We ran GGA-PBEsol on ScCu2GaO4 (P-3m1) and found that its volume of the unit cell (Z = 1) is 94.33 Å³.